Calculated properties

compound, symmetry, theory, result
CrFe5Al2, "I4/mmm, tetragonal", PBEsol+DMFT, long-time d-shell moment in the paramagnet (maximum over sites) 1.918 μB; largest instantaneous d-shell magnetic moment 2.386 μB
Ca4As2N, I4/mmm, r2SCAN, minimum Ca–N interatomic distance 2.32 Å; minimum Ca–As interatomic distance 2.98 Å